First-principles data

IrPt2Al2 (space group C2/m, #12) was studied in GGA-PBEsol, where its calculated band-gap energy equals 0.00 eV.